Simulation summary

## MgZnSnO4 [Cm]
PBEsol results
remark: doubtful: two programs disagree under PBEsol
refractive index at 193 nm: 2.148